First-principles data

Cs3NiF7 (cesium nickel fluoride) in P4/mbm was studied in DFT-r2SCAN (remark: The zero-point shift is larger than 1.5 eV, far beyond any that we have tested, so it's doubtful; By 300 K the gap moves by over half of itself, which is too much for a theory of second order), where its fixed-lattice el-ph contribution to dE_g/dT at 300 K equals -2.01 meV/K, its zero-point vibrational correction to the bandgap without lattice expansion equals -1547 meV and its electron-phonon renormalization of the band gap at 300 K (fixed lattice) equals -2025 meV.
Within DFT-r2SCAN, AgIn3P2Se2 in P-4m2 is found to have a fixed-lattice el-ph contribution to dE_g/dT at 300 K of 0.04 meV/K, a zero-point vibrational correction to the bandgap without lattice expansion of -32 meV and an electron-phonon renormalization of the band gap at 300 K (fixed lattice) of -7 meV.
Within DFT-r2SCAN, BaYCuTe3 in Cmcm is found to have a fixed-lattice el-ph contribution to dE_g/dT at 300 K of -0.14 meV/K, a zero-point vibrational correction to the bandgap without lattice expansion of -44 meV and an electron-phonon renormalization of the band gap at 300 K (fixed lattice) of -72 meV.
Within DFT-r2SCAN, Tm2MgSe4 (thulium magnesium selenide) in Fd-3m (remark: 4f levels left out) is found to have a rate of change of band-gap energy with temperature at 300 K of -0.24 meV/K, a zero-point renormalization of the band gap of -91 meV, a band gap renormalization at 300 K of -135 meV, an Eg(300 K) − Eg(0 K) of -44 meV and an average electronic permittivity εel of 5.60.
elpasolite Cs2NaScF6 in Fm-3m was studied in DFT-r2SCAN (remark: The zero-point shift is larger than 1.5 eV, far beyond any that we have tested, so it's doubtful), where its rate of change of band-gap energy with temperature at 300 K equals -2.86 meV/K, its zero-point renormalization of the band gap equals -1571 meV, its band gap renormalization at 300 K equals -2048 meV, its Eg(300 K) − Eg(0 K) equals -477 meV and its average electronic permittivity εel equals 2.30.
orthorhombic YF3 in Pnma was studied in DFT-r2SCAN, where its fixed-lattice el-ph contribution to dE_g/dT at 300 K equals -1.88 meV/K, its zero-point vibrational correction to the bandgap without lattice expansion equals -1101 meV and its electron-phonon renormalization of the band gap at 300 K (fixed lattice) equals -1423 meV.
Within DFT-r2SCAN, LiNbO2 (lithium niobium oxide) in R3m is found to have a fixed-lattice el-ph contribution to dE_g/dT at 300 K of -0.50 meV/K, a zero-point vibrational correction to the bandgap without lattice expansion of -282 meV and an electron-phonon renormalization of the band gap at 300 K (fixed lattice) of -366 meV.
Within DFT-r2SCAN, ordered Mg0.75Cd0.25Te in P-4m2 is found to have a fixed-lattice el-ph contribution to dE_g/dT at 300 K of -0.66 meV/K, a zero-point vibrational correction to the bandgap without lattice expansion of -83 meV and an electron-phonon renormalization of the band gap at 300 K (fixed lattice) of -239 meV.
Within DFT-r2SCAN, InAlP2 in I-42d is found to have a rate of change of band-gap energy with temperature at 300 K of -0.34 meV/K, a zero-point renormalization of the band gap of -69 meV, a band gap renormalization at 300 K of -139 meV, an Eg(300 K) − Eg(0 K) of -70 meV and an average electronic permittivity εel of 8.40.
Within DFT-r2SCAN, ErBiSe3 (erbium bismuth selenide) in P21/m (remark: 4f levels left out) is found to have a fixed-lattice el-ph contribution to dE_g/dT at 300 K of -0.31 meV/K, a zero-point vibrational correction to the bandgap without lattice expansion of -86 meV and an electron-phonon renormalization of the band gap at 300 K (fixed lattice) of -152 meV.
Within DFT-r2SCAN, ordered Ge0.5Si0.5O2 in I-4 is found to have a rate of change of band-gap energy with temperature at 300 K of -1.43 meV/K, a zero-point renormalization of the band gap of -844 meV, a band gap renormalization at 300 K of -1115 meV, an Eg(300 K) − Eg(0 K) of -271 meV and an average electronic permittivity εel of 2.40.
RbNbTe2 (rubidium niobium telluride) in P-6m2 was studied in DFT-r2SCAN, where its slope of Eg(T) at 300 K from lattice expansion alone equals -0.02 meV/K, its ΔEg from zero-point lattice expansion equals -4 meV and its ΔEg(300 K) from thermal expansion (incl. zero-point) equals -7 meV.
paratellurite (TeO2) was studied in DFT-r2SCAN, where its fixed-lattice el-ph contribution to dE_g/dT at 300 K equals -0.80 meV/K, its zero-point vibrational correction to the bandgap without lattice expansion equals -413 meV and its electron-phonon renormalization of the band gap at 300 K (fixed lattice) equals -562 meV.